Simulation summary

YbPb₃ (Pm3̄m, #221); r2SCAN meta-GGA; volume of the conventional unit cell 115.3 Å³; number of atoms in the cell 4; volume per atom 28.84 Å³
YLu3Si4 (Cm); DFT (PBEsol); conventional cell volume 316.7 Å³; number of atoms in the cell 16
Y₃Mg₃PdCu₂ (P6̄2m, #189); r2SCAN meta-GGA; unit cell volume 193.7 Å³; number of atoms in the cell 9
K2Ti2F4BrCl3 (I4mm); r2SCAN meta-GGA; conventional cell volume 516.9 Å³; number of atoms in the cell 24
Nb₃CoAl₃Ge₂ (P6̄2m, #189); HSE06 hybrid DFT; cell volume V (Z = 1) 134.8 Å³
Cs₄H₄SeS₃O₁₆ (P1, #1); DFT (PBEsol); cell volume (Z = 1) 462.8 Å³
CaPbZr₂O₆ (P4/mmm, #123); DFT-LDA; unit cell volume (10 atoms) 136.5 Å³
Cu₂InAlSe₂S₂ (P1, #1); r²SCAN+rVV10; conventional cell volume 168.4 Å³; number of formula units Z 1; volume per atom 21.05 Å³